Simulation summary

Task: estimate the r2SCAN meta-GGA result for tetragonal Sc₃SnO (P4/mbm, #127).
Answer: plasma frequency 2.36 eV, rms electron group velocity at EF 2.51 ×10⁵ m/s, bulk resistivity × electron mean free path 23.5 ×10⁻¹⁶ Ω m², plasma frequency along the direction where it is lowest 2.17 eV, highest plasma frequency ωp in any direction 2.71 eV and figure of merit ρλ along the optimal transport axis 16.8 ×10⁻¹⁶ Ω m²

Task: estimate the r2SCAN meta-GGA result for tetragonal La₂Cu₄GaSi₃ (P4̄m2, #115).
Answer: unscreened Drude ħω_p 4.80 eV, smallest eigenvalue of the unscreened plasma frequency tensor 3.79 eV, lowest plasmon frequency 14.51 eV, αs (opaque sample) 44 %, visible light transmittance of a 10 nm film 28 % and spectral width of the indefinite-permittivity range 0.00 eV